Pb$_{2}$WF$_{8}$ (P$\bar{1}$, #2) was studied in r²SCAN+U+rVV10, where its average Bader volume of Pb equals 20.8 Å³, its average Bader volume of W equals 11.1 Å³ and its average Bader volume of F equals 13.0 Å³. Within r²SCAN+rVV10, C$_{6}$H$_{16}$CaN$_{14}$O$_{10}$ (P$\bar{1}$, #2) is found to have an average Bader volume of Ca of 12.1 Å³, an average Bader volume of C of 6.2 Å³, an average Bader volume of O of 18.9 Å³, an average Bader volume of N of 14.0 Å³ and an average Bader volume of H of 1.9 Å³. ErSeI (Pmmn, #59) was studied in r²SCAN+rVV10, where its average Bader volume of Er equals 15.7 Å³, its average Bader volume of Se equals 36.0 Å³ and its average Bader volume of I equals 50.3 Å³. Within DFT (r2SCAN), bcc lithium is found to have an average Bader volume of Li of 5.0 Å³. Within r²SCAN+rVV10, AgCuIn2Se4 (I-4) is found to have an average Bader volume of Ag of 23.4 Å³, an average Bader volume of Cu of 15.6 Å³, an average Bader volume of In of 21.2 Å³ and an average Bader volume of Se of 31.3 Å³. Zr$_{5}$Si$_{2}$Bi$_{2}$ (Cmce, #64) was studied in DFT (r2SCAN), where its average Bader volume of Zr equals 16.4 Å³, its average Bader volume of Si equals 22.8 Å³ and its average Bader volume of Bi equals 33.7 Å³. Within DFT (r2SCAN), Cu3SnSe3S (Cm) is found to have an average Bader volume of Cu of 14.5 Å³, an average Bader volume of Sn of 20.9 Å³, an average Bader volume of Se of 27.8 Å³ and an average Bader volume of S of 24.3 Å³. Within r²SCAN+rVV10, LiAgAt$_{2}$ (P3m1, #156) is found to have an average Bader volume of Li of 4.3 Å³, an average Bader volume of Ag of 26.5 Å³ and an average Bader volume of At of 56.7 Å³. Within DFT (r2SCAN), Mg$_{3}$Si$_{2}$ (P4$_{3}$2$_{1}$2, #96) is found to have an average Bader volume of Mg of 6.9 Å³ and an average Bader volume of Si of 36.5 Å³. SrYTe$_{2}$ (R$\bar{3}$m, #166) was studied in r²SCAN+rVV10, where its average Bader volume of Sr equals 20.1 Å³, its average Bader volume of Y equals 17.6 Å³ and its average Bader volume of Te equals 45.7 Å³. Within r²SCAN+U, Ba$_{2}$YCu$_{2}$CoO$_{7}$ (Pmmm, #47) is found to have an average Bader volume of Ba of 22.0 Å³, an average Bader volume of Y of 11.8 Å³, an average Bader volume of Cu of 9.7 Å³, an average Bader volume of Co of 12.1 Å³ and an average Bader volume of O of 12.4 Å³. C$_{15}$H$_{17}$N$_{3}$O$_{2}$ (P$\bar{1}$, #2) was studied in r²SCAN+rVV10, where its average Bader volume of C equals 9.2 Å³, its average Bader volume of H equals 6.5 Å³, its average Bader volume of O equals 18.2 Å³ and its average Bader volume of N equals 10.5 Å³.